Simulation summary

| Compound | Symmetry | Method | Density [g/cm3] | ΔE vs. competing phases [meV atom⁻¹] | Cohesive energy of the solid [eV per atom] | Electronic density of states at the Fermi level N(EF) [per eV per atom] |
|---|---|---|---|---|---|---|
| Fe3Co4Ge | P4/nmm | r²SCAN | 8.57 | 2 | 4.81 | 0.22 |